Computed values

DD-RSH-CAM gives the Li_Cd defect in ordered CdTe0.875Se0.125 (space group F-43m, no. 216) (reduced coordinates (0.62, 0.62, 0.62), position 16e) (remark: further charges may be stable) a transition level (+1/-1) above E_v of 0.12 eV and a transition level (+1/-1) below E_c of 1.66 eV. HSE06 predicts that Rb2NaLuBr6 (space group Fm-3m, no. 225) has a calculated min. direct gap of 5.41 eV and a calculated fundamental gap including spin–orbit effects of 5.31 eV. r2SCAN predicts that Hf8C4N (space group R-3m, no. 166) has an elastic stiffness constant C11 of 359 GPa, an elastic stiffness constant C12 of 85.2 GPa, an elastic stiffness constant C13 of 79.9 GPa, an elastic stiffness constant C33 of 309 GPa, an elastic stiffness constant C44 of 52.4 GPa and an elastic stiffness constant C14 of -26.7 GPa. r2SCAN with HSE06 band edges gives Ta2C on AlN(000-1) (remark: this method failed its lab check) an n-type SBH of 2.99 eV and a p-type SBH of 2.62 eV. r2SCAN predicts that MgCoRhSi (space group F-43m, no. 216) has an ε_2^inter(0.5 eV) of 26, an ε_2^inter(0.75 eV) of 18, an ε_2^inter(1 eV) of 19, an ε_2^inter(1.25 eV) of 19, an ε_2^inter(1.5 eV) of 26 and an ε_2^inter(2 eV) of 17. r2SCAN predicts that Cs4KCuO2S (space group P4/mmm, no. 123) has a non-SOC r2SCAN band gap of 1.21 eV. r2SCAN predicts that Ca2Pd4Ge3Bi (space group P-4m2, no. 115) has a bismuth 6s occupation number per atom of 1.7, a barycentre of the filled part of the Bi 6s band referenced to the Fermi energy of -11.31 eV, a bismuth 6p occupation number per atom of 3.4 and a barycentre of the filled part of the Bi 6p band referenced to the Fermi energy of -3.53 eV. optB88-vdW gives rhombohedral Al4C3 (uniaxially strained by -3% along [1-100]) a strain-induced change in total energy of 9.647 meV per atom and a uniaxial stress σ (positive in tension) of -8.934 GPa. r2SCAN+rVV10 gives Fm-3m VH2(110) on Im-3 IrP3(110) (remark: this method failed a lab check: work of separation) a work of separation (WoS) of 2.83 J m-2. r2SCAN gives ScPdPtAl (space group F-43m, no. 216) a rigidity modulus of 39.2 GPa, an elastic modulus (E) of 109 GPa, a lateral contraction ratio ν of 0.39, a calculated density of 9.73 g cm⁻³, a bulk modulus (K) of 158 GPa and a universal anisotropy factor A_U of 0.93. r2SCAN gives SrNbTeO6 (space group P-31c) an average volume of strontium atoms by Bader partitioning of 18.1 Å3, an average volume of niobium atoms by Bader partitioning of 9.5 Å3, an average volume of tellurium atoms by Bader partitioning of 10.6 Å3 and an average volume of oxygen atoms by Bader partitioning of 15.9 Å3. r2SCAN+rVV10 gives CsLa2SbTe2 (space group P-3m1, no. 164) a calculated density of 5.44 g cm⁻³, a formation energy with respect to competing phases of 6 meV per atom and a cohesion energy of 4.51 eV/atom.